DFT results

Sr6Bi2PN in P2_1/c / r2SCAN+rVV10 / energy above hull: 36 meV/atom / cohesive energy: 3.64 eV/atom / density: 5.07 g/cm³ / formation energy with spin-orbit coupling: -1.117 eV/atom
TlPbYCl6 in P-31c / r2SCAN+rVV10 / energy above hull: 56 meV/atom / cohesive energy: 3.89 eV/atom / density: 4.06 g/cm³ / formation energy with spin-orbit coupling: -1.873 eV/atom
Na2HgPtI6 in P1 / r2SCAN+rVV10 / energy above hull: 74 meV/atom / cohesive energy: 2.45 eV/atom / density: 5.54 g/cm³ / formation energy with spin-orbit coupling: -0.648 eV/atom
KGeO2(OH) in Cmc2_1 / r2SCAN / energy above hull: 0.0 meV/atom / cohesive energy: 4.33 eV/atom / density: 3.13 g/cm³
Cs5Au4Cl in Immm / r2SCAN / energy above hull: 54 meV/atom / cohesive energy: 2.53 eV/atom / density: 5.26 g/cm³ / formation energy with spin-orbit coupling: -0.638 eV/atom
Cs2SbCl7 in Fm-3m / r2SCAN+rVV10 / energy above hull: 76 meV/atom / cohesive energy: 2.86 eV/atom / density: 3.31 g/cm³ / formation energy with spin-orbit coupling: -1.504 eV/atom
Cu6PS5Br in R3c / r2SCAN / energy above hull: 13 meV/atom / cohesive energy: 3.63 eV/atom / density: 4.82 g/cm³; vs observed: Cu6PS5Br (F-43m): density 4.68 g/cm³ (298 K)
Tm(OH)2Br in P2_1/m / r2SCAN+rVV10 (remark: 4f levels left out) / energy above hull: 0.0 meV/atom / density: 6.48 g/cm³
AgPSe4 in C2/c / r2SCAN+rVV10 / energy above hull: 99 meV/atom / cohesive energy: 2.92 eV/atom / density: 4.57 g/cm³
SnNbF7 in P21/m / r2SCAN+rVV10 / energy above hull: 0.0 meV/atom / cohesive energy: 4.92 eV/atom / density: 4.81 g/cm³ / formation energy with spin-orbit coupling: -3.084 eV/atom
Cu3Fe4CmO12 in Im-3 / r2SCAN+U / energy above hull: 30 meV/atom / density: 6.99 g/cm³ / net moment: 0.00 μB per formula unit / formation energy with spin-orbit coupling: -1.534 eV/atom
FrSmZnSe3 in Cmcm / r2SCAN+rVV10 (remark: 4f levels left out) / energy above hull: 0.0 meV/atom / density: 5.99 g/cm³ / formation energy with spin-orbit coupling: -1.626 eV/atom
PmYCl3 in C2/m / r2SCAN+rVV10 (remark: 4f levels left out) / energy above hull: 2 meV/atom / density: 4.24 g/cm³
NpZrO3 in Pmc2_1 / r2SCAN+U / energy above hull: 83 meV/atom / density: 9.30 g/cm³
C11H10N2O5S in P-1 / r2SCAN+rVV10 / energy above hull: 301 meV/atom / cohesive energy: 4.94 eV/atom / density: 1.64 g/cm³
Ac2CuOsO8 in P-1 / r2SCAN / energy above hull: 46 meV/atom / cohesive energy: 5.59 eV/atom / density: 8.33 g/cm³ / formation energy with spin-orbit coupling: -2.107 eV/atom